We ran r²SCAN on hexagonal MoNiAs2 (P6_3/mmc) and found that its mean Bader charge (Mo) is 0.77 e, its mean Bader charge (Ni) is 0.13 e and its mean Bader charge (As) is -0.45 e. When Y5RuAu4 (P4/mmm) is calculated with r²SCAN, the mean Bader charge (Y) is 1.69 e, the mean Bader charge (Ru) is -1.75 e and the mean Bader charge (Au) is -1.67 e. When triclinic Ag6S2F3 (P-1) is calculated with r²SCAN, the mean Bader charge (Ag) is 0.59 e, the mean Bader charge (S) is -0.62 e and the mean Bader charge (F) is -0.76 e. When tetragonal YSc2MgN (P4/mmm) is calculated with r²SCAN, the mean Bader charge (Y) is 1.20 e, the mean Bader charge (Sc) is 1.11 e, the mean Bader charge (Mg) is -1.32 e and the mean Bader charge (N) is -2.11 e. When tetragonal CuAmOTe (P4/nmm) is calculated with r²SCAN, the mean Bader charge (Cu) is 0.24 e, the mean Bader charge (Am) is 1.86 e, the mean Bader charge (O) is -1.31 e and the mean Bader charge (Te) is -0.78 e. When tetragonal La2Cu4AgSn3 (P-4m2) is calculated with r²SCAN, the mean Bader charge (La) is 1.53 e, the mean Bader charge (Cu) is -0.38 e, the mean Bader charge (Ag) is -0.37 e and the mean Bader charge (Sn) is -0.39 e. When orthorhombic Ho3Cu4Si4 (Immm) is calculated with r²SCAN, the mean Bader charge (Ho) is 1.56 e, the mean Bader charge (Cu) is -0.32 e and the mean Bader charge (Si) is -0.85 e. We ran r²SCAN on tetragonal SrFeRuGe2 (I-4m2) and found that its mean Bader charge (Sr) is 1.37 e, its mean Bader charge (Fe) is 0.29 e, its mean Bader charge (Ru) is -0.55 e and its mean Bader charge (Ge) is -0.55 e. When tetragonal Al2SbP (I-42d) is calculated with r2SCAN+rVV10, the mean Bader charge (Al) is 2.02 e, the mean Bader charge (Sb) is -1.84 e and the mean Bader charge (P) is -2.19 e. We ran r²SCAN on orthorhombic La2Cd3Sn3 (Pmmm) and found that its mean Bader charge (La) is 1.29 e, its mean Bader charge (Cd) is -0.23 e and its mean Bader charge (Sn) is -0.63 e. We ran r²SCAN on BaRuPoO6 (P312) and found that its mean Bader charge (Ba) is 1.71 e, its mean Bader charge (Ru) is 2.12 e, its mean Bader charge (Po) is 2.64 e and its mean Bader charge (O) is -1.08 e. We ran r2SCAN+rVV10 on triclinic RhRuTe6 (P-1) and found that its mean Bader charge (Rh) is -0.25 e, its mean Bader charge (Ru) is -0.10 e and its mean Bader charge (Te) is 0.06 e.